DFT results

[PET-MAD, harmonic, on a structure that the potential relaxed and DFT didn't] BiSc2Se5 (space group C2/m): frequency of the softest zone-centre optic mode with a machine-learning interatomic potential (negative when imaginary) = 31 cm-1, highest Γ-point phonon frequency without LO-TO splitting (machine-learning potential) = 277 cm-1, MLIP-predicted frequency of the softest cell-doubling mode (negative for an unstable mode) = 12 cm-1, MLIP minimum phonon frequency ω_min (negative if imaginary, otherwise 0) = 0 cm-1, upper limit of the phonon spectrum predicted by an ML potential = 283 cm-1, average phonon frequency from a machine-learning interatomic potential = 138 cm-1
[PBEsol+D3(BJ)-ATM] Cd7Al (space group Fm-3m): volume per atom = 20 Å^3/atom
[DFT-r2SCAN] HfTiMoRh (space group P4mm): reflectance (λ = 450 nm) = 52 %, reflectance (λ = 550 nm) = 56 %, reflectance (λ = 633 nm) = 58 %, reflectance (λ = 650 nm) = 58 %
[optB88-vdW] NaBH4 (space group P42/nmc): compression modulus = 22 GPa [experimental value: bulk modulus = 22.2 GPa (tetragonal)]